First-principles data

r2SCAN+rVV10 gives HfO₂(100) [Pca2₁]/cubic ZrN(100) (remark: this method missed its lab check) a film's out-of-plane static permittivity of 18.6.